Computed values

1. CrFePtAu [Pmm2]: PBEsol unit cell volume 56.64 Å³, number of atoms in the cell 4